* NbV2C [Cmcm]: PBEsol+DMFT electronic heat capacity coefficient γ 5.580 mJ/(mol K²)
* Sr2Pd5Ga4 [Fmmm]: r2SCAN meta-GGA energy above hull 31 meV/atom, cohesive energy 3.99 eV/atom, states at Fermi level 0.39 per eV per atom, unenhanced Sommerfeld coefficient 10.2 mJ/(mol K²), density 7.55 g/cm³
* delafossite CuCoO₂ [R3̄m, No. 166]: r2SCAN+U isochoric heat capacity (50 K) 10.0 J/(mol K), isochoric heat capacity (100 K) 25.6 J/(mol K), isochoric heat capacity (200 K) 52.4 J/(mol K), isochoric heat capacity (298 K) 70.4 J/(mol K), isochoric heat capacity (600 K) 90.4 J/(mol K), isochoric heat capacity (1000 K) 96.0 J/(mol K)
* CoRhAs2 [Pmn21]: PBEsol+DMFT electronic heat capacity coefficient γ 6.824 mJ/(mol K²)
* Bi₂(SO₄)(TeO₃)₂ [C2/c, No. 15]: r2SCAN meta-GGA isochoric heat capacity (50 K) 82 J/(mol K), isochoric heat capacity (100 K) 153 J/(mol K), isochoric heat capacity (200 K) 232 J/(mol K), isochoric heat capacity (298 K) 279 J/(mol K), isochoric heat capacity (600 K) 339 J/(mol K), isochoric heat capacity (1000 K) 360 J/(mol K)
* ZrPdZn₂ [P2₁/m, No. 11]: r2SCAN meta-GGA energy above hull 52 meV/atom, cohesive energy 3.65 eV/atom, states at Fermi level 0.73 per eV per atom, unenhanced Sommerfeld coefficient 6.84 mJ/(mol K²), density 8.30 g/cm³
* Pt5Se4 [P21/c]: r2SCAN meta-GGA isochoric heat capacity (50 K) 66.6 J/(mol K), isochoric heat capacity (100 K) 146.7 J/(mol K), isochoric heat capacity (200 K) 198.9 J/(mol K), isochoric heat capacity (298 K) 212.4 J/(mol K), isochoric heat capacity (600 K) 221.4 J/(mol K), isochoric heat capacity (1000 K) 223.2 J/(mol K)
* ZrNbSb [Fmmm, No. 69]: PBEsol+DMFT electronic heat capacity coefficient γ 4.092 mJ/(mol K²)
* PtNiGa [P6₃/mmc, No. 194]: PBEsol+DMFT electronic heat capacity coefficient γ 2.829 mJ/(mol K²)
* Pt₃AuO₆ [Cmmm, No. 65]: r2SCAN meta-GGA energy above hull 102 meV/atom, cohesive energy 4.21 eV/atom, states at Fermi level 0.15 per eV per atom, unenhanced Sommerfeld coefficient 3.6 mJ/(mol K²), density 12.35 g/cm³, formation energy with spin-orbit coupling -0.472 eV/atom
* LaMgGaGe₂ [P3m1, No. 156]: r2SCAN meta-GGA energy above hull 29 meV/atom, cohesive energy 3.84 eV/atom, states at Fermi level 0.03 per eV per atom, unenhanced Sommerfeld coefficient 0.40 mJ/(mol K²), density 5.32 g/cm³
* InGa₅ [Cmmm, No. 65]: r2SCAN meta-GGA energy above hull 134 meV/atom, cohesive energy 2.63 eV/atom, states at Fermi level 0.34 per eV per atom, unenhanced Sommerfeld coefficient 4.86 mJ/(mol K²), density 6.62 g/cm³
* La₀.₅₉Ti₀.₄₁O₁.₇₁ glass: r2SCAN+rVV10 (remark: a learned potential made the glass) vibrational entropy at 300 K 2.68 k_B per atom, zero-point energy 61.1 meV/atom
* YLuNi₂In₄ [Amm2, No. 38]: PBEsol+DMFT electronic heat capacity coefficient γ 8.376 mJ/(mol K²)
* Ti8MnPd3 [P4/mmm]: r2SCAN meta-GGA energy above hull 23 meV/atom, cohesive energy 4.76 eV/atom, states at Fermi level 0.81 per eV per atom, unenhanced Sommerfeld coefficient 23.0 mJ/(mol K²), density 6.64 g/cm³
* RhPd₁₄Sb [Amm2, No. 38]: r2SCAN meta-GGA energy above hull 40 meV/atom, cohesive energy 4.17 eV/atom, states at Fermi level 1.20 per eV per atom, unenhanced Sommerfeld coefficient 45.1 mJ/(mol K²), density 11.72 g/cm³, formation energy with spin-orbit coupling -0.079 eV/atom
* SnSO₄ [P1̄, No. 2]: r2SCAN+rVV10 isochoric heat capacity (50 K) 31.2 J/(mol K), isochoric heat capacity (100 K) 56.4 J/(mol K), isochoric heat capacity (200 K) 83.4 J/(mol K), isochoric heat capacity (298 K) 101.4 J/(mol K), isochoric heat capacity (600 K) 130.2 J/(mol K), isochoric heat capacity (1000 K) 141.6 J/(mol K)
* cubic Cr₃B₇O₁₃I boracite: r2SCAN+U isochoric heat capacity (50 K) 31 J/(mol K), isochoric heat capacity (100 K) 101 J/(mol K), isochoric heat capacity (200 K) 228 J/(mol K), isochoric heat capacity (298 K) 326 J/(mol K), isochoric heat capacity (600 K) 487 J/(mol K), isochoric heat capacity (1000 K) 552 J/(mol K)
* AgAu₅Ge [P4/mmm, No. 123]: r2SCAN meta-GGA energy above hull 55 meV/atom, cohesive energy 3.39 eV/atom, states at Fermi level 0.28 per eV per atom, unenhanced Sommerfeld coefficient 4.62 mJ/(mol K²), density 15.16 g/cm³, formation energy with spin-orbit coupling 0.022 eV/atom
* Ta₂NbW₃(010) surface [Cmmm, No. 65], 6.8 Å film: PBEsol+DMFT electronic heat capacity coefficient γ 13.140 mJ/(mol K²)
* ScPd₂In₂(0001) surface [P3̄m1, No. 164], 16.4 Å film: PBEsol+DMFT electronic heat capacity coefficient γ 5.510 mJ/(mol K²)
* ScCoNi₂Ga₄ [R3̄m, No. 166]: r2SCAN meta-GGA energy above hull 104 meV/atom, cohesive energy 4.07 eV/atom, states at Fermi level 0.37 per eV per atom, unenhanced Sommerfeld coefficient 7.04 mJ/(mol K²), density 7.34 g/cm³
* Nb4Rh5Ir [P-1]: r2SCAN meta-GGA energy above hull 46 meV/atom, cohesive energy 6.52 eV/atom, states at Fermi level 0.70 per eV per atom, unenhanced Sommerfeld coefficient 16.5 mJ/(mol K²), density 11.7 g/cm³, formation energy with spin-orbit coupling -0.510 eV/atom
* CsTl₂Br₈ [C2/m, No. 12]: r2SCAN+rVV10 energy above hull 102 meV/atom, cohesive energy 2.30 eV/atom, states at Fermi level 0.25 per eV per atom, unenhanced Sommerfeld coefficient 6.6 mJ/(mol K²), density 4.81 g/cm³, formation energy with spin-orbit coupling -0.718 eV/atom